Computed values

crystal; symmetry; method; result
Ni2Cu3Ga8; Cmmm; r2SCAN; "volume of the conventional unit cell 377.0 Å³; number of atoms in the cell 26"
Rb2S5Tl8; #12; r2SCAN+rVV10; cell volume (30 atoms) 948.6 Å³
BaCu3O4; #10; r2SCANh; cell volume V (Z = 1) 101.9 Å³
Al2GaIr2PdTa3; #38; r2SCAN; unit-cell volume (18 atoms) 281.1 Å³
AlGa2Ni3; #123; MACE-MPA-0 (machine-learned potential); cell volume (6 atoms) 73.62 Å³
GeNi2SiSr; #107; PBEsol; unit-cell volume (10 atoms) 167.0 Å³
SSe3SnZn2; #8; r2SCAN; volume of the conventional unit cell (14 atoms) 350.0 Å³
GeSb2Te4; #160; vdW-DF2; unit cell volume (hexagonal axes, 21 atoms) 794.3 Å³
AlLa; #221; vdW-DF-C09; "cell volume 54.14 Å³; number of atoms in the cell 2"
ZrTiPd; P4/nmm; PBEsol; "unit cell volume 104.9 Å³; number of atoms in the cell 6; volume per atom 17.49 Å³"
Bi2Ti3; #166; PBEsol; "conventional cell volume (hexagonal axes) 618.8 Å³; number of formula units Z 6"
Cd4Ge3Pt4Si; #6; r2SCAN; "unit cell volume 212.4 Å³; number of formula units Z 1"